With r2SCAN+rVV10, we obtain for CaIrNiP2 in I-4m2 a unit cell volume of 149.2 Å³ and a number of formula units Z of 2.
With LDA, we obtain for MoSnS4 in No. 59 a unit cell volume (Z = 2) of 231.7 Å³.
Calculations on Mg3Zr in No. 123 with LDA yield a unit cell volume (4 atoms) of 84.25 Å³.
Calculations on MgSnS3 in R-3 with r2SCAN+D3(BJ) yield a unit cell volume (hexagonal axes) of 622.6 Å³, a number of formula units Z of 6 and a volume per atom of 20.75 Å³.
Calculations on double perovskite Ba2LuSbO6 with HSE06 yield a unit cell volume (Z = 4) of 584.0 Å³.
Calculations on CdCl2-type CdBr2 in R-3m with PET-OMat-S+D3(BJ) (machine-learned potential) yield a unit cell volume (hexagonal axes, Z = 3) of 262.8 Å³.
Calculations on MgY3O in No. 47 with HSE06 yield a unit cell volume (5 atoms) of 117.1 Å³.
Calculations on HfZrGe2 in No. 166 with PBEsol yield a unit cell volume (hexagonal axes) of 235.0 Å³, a number of formula units Z of 3 and a volume per atom of 19.58 Å³.
Calculations on CePuH2I4 in P-6m2 with r2SCAN+rVV10 yield a unit cell volume (Z = 1) of 227.1 Å³.
With SevenNet-l3i5+D3(BJ) (machine-learned potential), we obtain for ZnIn2GeO6 in No. 164 a unit cell volume (Z = 1) of 131.5 Å³.
With r2SCAN, we obtain for alpha-MnAs in P63/mmc a unit cell volume of 69.36 Å³ and a number of formula units Z of 2.
Calculations on In2GaAlSb4 in No. 38 with vdW-DF-C09 yield a unit cell volume of 515.6 Å³ and a number of formula units Z of 2.
Calculations on GaPbTe in R-3m with r2SCAN+rVV10 yield a unit cell volume (hexagonal axes, 18 atoms) of 574.8 Å³.
With PBEsol, we obtain for CrIr2Zn in No. 123 a unit cell volume (4 atoms) of 52.54 Å³ and a volume per atom of 13.13 Å³.
Calculations on Zn2SnSiP4 in No. 82 with HSE06 yield a unit cell volume of 333.9 Å³ and a number of atoms in the cell of 16.
With r2SCAN, we obtain for RbAg2Au3 in No. 191 a unit cell volume of 131.5 Å³, a number of atoms in the cell of 6 and a volume per atom of 21.92 Å³.